Within r2SCAN and r2SCAN+rVV10, monoclinic ordered Hf0.5Zr0.5Se0.5S2.5 in Pm is found to have a refractive indices for light polarised (at θ = 3° from z and φ = 180° from x) of 2.331, a refractive indices for light polarised (along b) of 2.881 and a refractive indices for light polarised (at θ = 87° from z and φ = 0° from x) of 2.893.

monoclinic AuPS2 in Pm was studied in r2SCAN meta-GGA, where its refractive indices for light polarised (at θ = 3° from z and φ = 180° from x) equals 2.410, its refractive indices for light polarised (at θ = 87° from z and φ = 0° from x) equals 2.751 and its refractive indices for light polarised (along b) equals 2.841.

Within r2SCAN meta-GGA, orthorhombic InAsSe3 in Cmc21 is found to have a refractive indices for light polarised (along a) of 3.878, a refractive indices for light polarised (along b) of 2.993 and a refractive indices for light polarised (along c) of 3.450.

Within r2SCAN meta-GGA, orthorhombic AlNbO4 (aluminium niobate) in Pnc2 is found to have a refractive indices for light polarised (along a) of 2.131, a refractive indices for light polarised (along b) of 2.247 and a refractive indices for light polarised (along c) of 2.107.